Computed values

CrP₃O₉ (Cc) | r²SCAN+U shifted to the HSE06 gap | refractive index at 589 nm (along b): 1.64 | refractive index at 589 nm (at 54° from a): 1.65 | refractive index at 589 nm (at 18° from c): 1.67